Calculated properties

ordered CaSe0.5S0.5 (R-3m, No. 166), temperature: 300 by DFT (r2SCAN) => κL along c at room temperature (r2SCAN-BTE) 9.56 W/(m K)
BeSiP2 (C222, No. 21), temperature: 300 by DFT (r2SCAN) => κL along c at room temperature (r2SCAN-BTE) 119.28 W/(m K)